Computed values

| formula | symmetry | system | theory | remark | result |
|---|---|---|---|---|---|
| glassy AlN | - | interstitial N, mean over sites | hybrid DFT (HSE06) | this method failed its lab check in oxides; a learned potential made the glass | (1+/0) CTL above the VBM 1.01 eV; (1+/0) CTL below the CBM 2.51 eV; (0/1-) CTL above the VBM 1.16 eV; (0/1-) CTL below the CBM 2.35 eV; (1-/2-) CTL above the VBM 2.91 eV; (1-/2-) CTL below the CBM 0.60 eV |
| SiC | P3m1 | -1.5% uniaxial strain along [11-20] | Vashishta (force field) | - | wavenumber of the lowest-lying optical phonon at the Brillouin zone centre (negative if imaginary) 150.7 1/cm |
| BaSrZrS4 | I4mm | - | r²SCAN+rVV10 | - | energy separation between the two highest valence bands 0.20 eV |
| ZnPt4Si3 | Pm | - | DFT (r2SCAN) | - | Im ε_inter at ħω = 0.5 eV 17; Im ε_inter at ħω = 0.75 eV 9.6; Im ε_inter at ħω = 1 eV 9.4; Im ε_inter at ħω = 1.25 eV 12; Im ε_inter at ħω = 1.5 eV 15; Im ε_inter at ħω = 2 eV 18 |
| YCrB2O6 | R-3 | - | r²SCAN+U shifted to the HSE06 gap | - | zero-frequency electronic refractive index 1.84; ε_∞ 3.38; n(589 nm) 1.86; optical anisotropy Δn in the long-wavelength limit 0.076; Δn at 589 nm 0.081; Abbe coefficient 47 |
| CaAu3 | P63/mmc | - | DFT (r2SCAN) | - | Au 5d orbital occupancy per atom 9.8; DOS-weighted average of E − E_F over occupied Au 5d states -4.36 eV |
| Ag2SrGeSe4 | I222 | holes | HSE06 with spin–orbit coupling | - | Seebeck coefficient (1e+18 cm⁻³ doping, 600 K) 454 μV K⁻¹; Seebeck coefficient (1e+19 cm⁻³ doping, 600 K) 260 μV K⁻¹; Seebeck coefficient (1e+20 cm⁻³ doping, 600 K) 99 μV K⁻¹ |
| Ca2SrBN3 | P4/mmm | holes | HSE06 with spin–orbit coupling | - | maximum PF/τ at 300 K 10 ×10¹⁰ W/(m K² s); maximum PF/τ at 600 K 25 ×10¹⁰ W/(m K² s); maximum PF/τ at 900 K 38 ×10¹⁰ W/(m K² s) |
| TeSeO4 | Cc | S substitutional on O, site 4a at 0.5 0.25 0.82 | r²SCAN with HSE06 band edges | further charges may be stable | ZPL energy for hole capture by the -2 charge state 2.49 eV; relaxation energy for hole capture in charge state -2 0.92 eV; average phonon energy for hole capture in charge state -2 46 meV; lower-bound Huang-Rhys factor for capture of a hole by the defect with charge -2 20.2; classical activation barrier to radiationless hole capture at a centre of charge -2 0.67 eV; peak emission energy E_em for hole capture at charge -2 (if radiative) 1.57 eV |
| P2S7 | P-1 | - | r²SCAN and r²SCAN+rVV10 | - | frequency of the highest polar LO mode 707 1/cm |
| Li4Ba3As4 | Immm | - | DFT (r2SCAN) | - | static k value 19 |
| FeLuSi | Cmcm | - | mBEEF | - | magnetic moment 0.4 Bohr magnetons per atom |
| FeLaSrO4 | I4mm | - | hybrid DFT (HSE06) | - | calculated smallest direct gap 3.59 eV |
| Mg2GeO4 | Fd-3m | Cl substitutional on O | hybrid DFT (HSE06) | further charges may be stable | (1+/1-) CTL above the VBM 4.33 eV; (1+/1-) CTL below the CBM 0.89 eV |
| BaPtInSn2 | Imm2 | - | PET-OMAD-S (machine-learned potential) | without LO-TO splitting | highest-frequency Γ mode without LO–TO splitting 174 1/cm |
| ZnBaO2 | Cmcm | - | DFT (r2SCAN) | - | lattice constant a 3.479 Å; length of lattice vector b 11.99 Å; cell length c 5.954 Å; calculated density 6.277 g/cm³; average nearest-neighbour interatomic distance 2.175 Å; minimum first-shell distance around O 1.972 Å |